DFT results

Calculations on WNiCsCl6 (space group P3m1) with r2SCAN+U+rVV10 yield a cell volume (9 atoms) of 267.0 Å³.

Calculations on ZnTi4B6 (space group Cmmm) with r2SCAN yield a conventional cell volume (Z = 2) of 212.7 Å³.

With r2SCAN+U, we obtain for WFe5Sr9O21 (space group C2/m) a unit cell volume of 1852 Å³ and a number of atoms in the cell of 144.

With BEEF-vdW, we obtain for Sc3AsSeS (space group Imm2) a unit cell volume (Z = 2) of 238.6 Å³ and a volume per atom of 19.88 Å³.

Calculations on MoP2 (space group Cmc2_1) with PBEsol yield a unit cell volume of 172.4 Å³ and a number of formula units Z of 4.

Calculations on Ge9C (space group R3m) with PET-OMAD-S (machine-learned potential) yield a unit-cell volume (hexagonal axes) of 615.2 Å³ and a number of formula units Z of 3.

With PET-OMat-S (machine-learned potential), we obtain for AlBN2 (space group P-4m2) a unit cell volume of 65.09 Å³ and a number of formula units Z of 2.

With r2SCAN, we obtain for Sn7SSe5Te (space group R3m) a volume of the conventional unit cell (hexagonal axes) of 1153 Å³, a number of atoms in the cell of 42 and a volume per atom of 27.46 Å³.